## GaSb doped to 10^18.15 cm⁻³ with cadmium and grown at 700 °C with the anion chemical potential a fraction 0.45 of the way from the anion-poor to the anion-rich limit
VASP (PBEsol with hybrid band edges) results
log10 of the hole concentration in cm⁻³: 18.65
base-10 logarithm of the compensating charge per cubic centimeter: 15.53
dopant supersaturation: -0.541 eV

## GaP, doped with 10^18.2 cm⁻³ C, grown at 1000 °C with anion share 0 and 10^−1.5 bar of hydrogen, annealed at 375 °C
VASP (PBEsol) results
log10 of the hole concentration in cm⁻³: 18.10
acceptor level measured from the valence-band edge: 0.0392 eV
dopant supersaturation: 0.424 eV

## SnO doped to 10^19.7 cm⁻³ with sodium and grown at 440 °C with the anion chemical potential a fraction 1 of the way from the anion-poor to the anion-rich limit
VASP (PBEsol with hybrid band edges) results
log10 of the hole concentration in cm⁻³: 19.61
base-10 logarithm of the compensating charge per cubic centimeter: 15.36
dopant supersaturation: 0.316 eV

## Be- and O-doped GaAs (N_Be = 10^17.4 cm⁻³, N_O = 10^17.5 cm⁻³, T_growth = 600 °C, anion share = 0.5)
Our DFT code (r2SCAN) results
log10 of the hole concentration in cm⁻³: 17.36
base-10 logarithm of the compensating charge per cubic centimeter: 14.75
dopant supersaturation: 1.54 eV

## 4H polytype of SiC containing 10^19.4 Al dopant atoms/cm³ after growth at 2000 °C with anion share 1
VASP (PBEsol with hybrid band edges) results
log10 of the hole concentration in cm⁻³: 17.00
base-10 logarithm of the compensating charge per cubic centimeter: 16.14
log₁₀(solubility/cm⁻³): 20.11
dopant supersaturation: -0.538 eV

## GaAs doped to 10^16 cm⁻³ with cadmium and grown at 850 °C with the anion chemical potential a fraction 0.45 of the way from the anion-poor to the anion-rich limit
HSE (33% exact exchange) defect energies in mass action results
log10 of the hole concentration in cm⁻³: 16.00
log₁₀(solubility/cm⁻³): 19.09
dopant supersaturation: -1.20 eV

## GaAs grown in a hydrogen ambient (10^−1 bar, 875 °C, anion share 0.5) with Zn at a doping level of 10^19.25 cm⁻³ and given a post-growth anneal at 475 °C
HSE (33% exact exchange) defect energies in mass action results
log10 of the hole concentration in cm⁻³: 19.25
base-10 logarithm of the compensating charge per cubic centimeter: 14.57

## BAs incorporating 15% BP and 10^18.65 beryllium atoms per cm³, grown at 900 °C with anion share 0.5 under a hydrogen pressure of 10^−2 bar and subsequently heat-treated at 900 °C
Our DFT code (r2SCAN) results
log10 of the hole concentration in cm⁻³: 18.58
acceptor level measured from the valence-band edge: 0.0503 eV
log₁₀(solubility/cm⁻³): 19.40
dopant supersaturation: -0.341 eV

## GaP grown in a hydrogen ambient (10^−3.5 bar, 550 °C, anion share 0.5) with Zn at a doping level of 10^18.75 cm⁻³ and given a post-growth anneal at 350 °C
VASP (PBEsol with hybrid band edges) results
log10 of the hole concentration in cm⁻³: 18.11
acceptor level measured from the valence-band edge: 0.0451 eV
base-10 logarithm of the compensating charge per cubic centimeter: 18.11
dopant supersaturation: 0.0244 eV

## GaAs incorporating 25% AlAs and 10^18.35 beryllium atoms per cm³, grown at 850 °C with anion share 0.65 under a hydrogen pressure of 10^−1 bar and subsequently heat-treated at 400 °C
VASP (PBEsol with hybrid band edges) results
log10 of the hole concentration in cm⁻³: 18.23
acceptor level measured from the valence-band edge: 0.0324 eV
base-10 logarithm of the compensating charge per cubic centimeter: 15.72
dopant supersaturation: -0.738 eV

## WS₂ doped to 10^20.65 cm⁻³ with tantalum and grown at 1100 °C with the anion chemical potential a fraction 0.8 of the way from the anion-poor to the anion-rich limit
Our DFT code (r2SCAN) results
log10 of the hole concentration in cm⁻³: 20.65
dopant supersaturation: -0.131 eV

## Si:Ga (N_Ga = 10^20.4 cm⁻³, T_growth = 900 °C)
HSE (25% exact exchange in Si, 33% in Ge) defect energies in mass action results
log10 of the hole concentration in cm⁻³: 20.40
dopant supersaturation: 0.451 eV

## boron-doped silicon with a dopant concentration of 10^18.5 cm⁻³, grown at 1200 °C under a hydrogen partial pressure of 10^0 bar
Our DFT code (r2SCAN) results
log10 of the hole concentration in cm⁻³: 18.50
acceptor level measured from the valence-band edge: 0.0274 eV
log₁₀(solubility/cm⁻³): 20.15

## MoS₂ incorporating 10% WS₂ and 10^18.5 niobium atoms per cm³, grown at 800 °C with anion share 1 under a hydrogen pressure of 10^−2 bar and subsequently heat-treated at 500 °C
Our DFT code (r2SCAN) results
remark: hydrogen from H2 or its compound with the anion, whichever gives it the lower chemical potential
log10 of the hole concentration in cm⁻³: 18.02
acceptor level measured from the valence-band edge: 0.0992 eV
dopant supersaturation: -0.889 eV

## ZnTe grown in a hydrogen ambient (10^−1 bar, 1000 °C, anion share 0.3) with As at a doping level of 10^18.3 cm⁻³ and given a post-growth anneal at 500 °C
VASP (PBEsol) results
log10 of the hole concentration in cm⁻³: 18.71
acceptor level measured from the valence-band edge: 0.0447 eV
log₁₀(solubility/cm⁻³): 20.43
dopant supersaturation: -0.982 eV

## GaAs–10% GaP solid solution with 10^18.35 cm⁻³ Be doping, grown at 1000 °C (anion share 0.25)
VASP (PBEsol with hybrid band edges) results
log10 of the hole concentration in cm⁻³: 18.34
dopant supersaturation: -0.823 eV

## cubic (3C) SiC with aluminum doping of 10^20.4 cm⁻³, annealed at 1200 °C after growth at 2200 °C, an anion share of 0.5 and a hydrogen pressure of 10^−1 bar
VASP (PBEsol with hybrid band edges) results
remark: hydrogen from H2 or its compound with the anion, whichever gives it the lower chemical potential
log10 of the hole concentration in cm⁻³: 20.35
acceptor level measured from the valence-band edge: 0.0839 eV
dopant supersaturation: 0.206 eV

## GaP doped to 10^17 cm⁻³ with beryllium and grown at 900 °C with the anion chemical potential a fraction 0.6 of the way from the anion-poor to the anion-rich limit
Our DFT code (r2SCAN) results
log10 of the hole concentration in cm⁻³: 16.98
acceptor level measured from the valence-band edge: 0.0392 eV
dopant supersaturation: -1.24 eV

## SnS, doped with 10^17.5 cm⁻³ Li, grown at 400 °C with anion share 0.5
Our DFT code (r2SCAN) results
log10 of the hole concentration in cm⁻³: 19.40
acceptor level measured from the valence-band edge: 0.00141 eV
base-10 logarithm of the compensating charge per cubic centimeter: 12.26
dopant supersaturation: -0.496 eV

## MoS₂ incorporating 30% WS₂ and 10^20.7 niobium atoms per cm³, grown at 800 °C with anion share 1 under a hydrogen pressure of 10^−4 bar and subsequently heat-treated at 675 °C
Our DFT code (r2SCAN) results
remark: hydrogen from H2 or its compound with the anion, whichever gives it the lower chemical potential
log10 of the hole concentration in cm⁻³: 20.70
acceptor level measured from the valence-band edge: 0.102 eV
dopant supersaturation: 0.144 eV

## GaSe grown in a hydrogen ambient (10^0 bar, 900 °C, anion share 1) with Zn at a doping level of 10^19 cm⁻³
VASP (PBEsol with hybrid band edges) results
log10 of the hole concentration in cm⁻³: 16.38
base-10 logarithm of the compensating charge per cubic centimeter: 18.24
dopant supersaturation: 0.346 eV

## WSe₂ doped to 10^20.64 cm⁻³ with tantalum and grown at 900 °C with the anion chemical potential a fraction 0.6 of the way from the anion-poor to the anion-rich limit
HSE06 defect energies with mass action results
log10 of the hole concentration in cm⁻³: 20.64
dopant supersaturation: -0.120 eV

## CdTe doped to 10^19.5 cm⁻³ with sodium and grown at 900 °C with the anion chemical potential a fraction 1 of the way from the anion-poor to the anion-rich limit
VASP (PBEsol with hybrid band edges) results
log10 of the hole concentration in cm⁻³: 17.42
base-10 logarithm of the compensating charge per cubic centimeter: 19.06

## 10^20.37 cm⁻³ In-doped Ge–25 at.% Si grown at a temperature of 425 °C
Our DFT code (r2SCAN) results
log10 of the hole concentration in cm⁻³: 20.37
acceptor level measured from the valence-band edge: 0.0328 eV